Simulation summary

Ge26S58Te16 glass by r2SCAN (remark: a learned potential made the glass) → static dielectric constant 7.643
Si0.63Mg0.37O1.63 glass by r2SCAN (remark: a learned potential made the glass) → static dielectric constant 5.923
Ta0.57Hf0.43O2.285 glass by r2SCAN (remark: a learned potential made the glass) → static dielectric constant 17.106
SiO2-SrO-Al2O3 glass (molar ratio 55.7:41.2:3.1) by r2SCAN (remark: a learned potential made the glass) → static dielectric constant 8.603
Ta0.84Al0.16O2.34 glass by r2SCAN (remark: a learned potential made the glass) → static dielectric constant 15.792
Si0.55N0.31C0.14 glass (mass density 2.762 g cm⁻³) by r2SCAN (remark: a learned potential made the glass) → static dielectric constant 12.3
Sn0.54Ga0.37Si0.09O1.815 glass by r2SCAN (remark: a learned potential made the glass) → static dielectric constant 13.106
amorphous Ge15Sb11Te46Se28 by r2SCAN (remark: a learned potential made the glass) → static dielectric constant 25.473
SiBBaOxNy glass (Si:B:Ba = 51:29:20, O:N = 79:21) by r2SCAN (remark: a learned potential made the glass) → static dielectric constant 7.342
In0.3Si0.3W0.2Zn0.2O1.85 glass by r2SCAN (remark: a learned potential made the glass) → static dielectric constant 11.1
Al0.49Zr0.2K0.17B0.14O1.43 glass by r2SCAN (remark: a learned potential made the glass) → static dielectric constant 8.968
Ge0.54Si0.26Ti0.2O2 glass by r2SCAN (remark: a learned potential made the glass) → static dielectric constant 6.704